First-principles data

amorphous Si69Al18Sc13 oxynitride with 34% N by r²SCAN (remark: a learned potential made the glass) => formation energy -2.329 eV/atom
SbSe glass (atomic ratio Sb:Se = 29:71) by r2SCAN+rVV10 (remark: a learned potential made the glass) => formation energy -0.0997 eV/atom
GeSbSe glass (atomic ratio Ge:Sb:Se = 16:17:67) by r2SCAN+D3 (remark: a learned potential made the glass) => formation energy -0.172 eV/atom
Si<sub>23</sub>Y<sub>7.8</sub>La<sub>4.6</sub>O<sub>64.6</sub> glass by r²SCAN (remark: a learned potential made the glass) => formation energy -3.216 eV/atom
Si–Al–Y–La–O–N glass (21.8 at.% Si, 9.5 at.% Al, 2.9 at.% Y, 2.2 at.% La, 59.8 at.% O and 3.8 at.% N) by r²SCAN (remark: a learned potential made the glass) => formation energy -2.945 eV/atom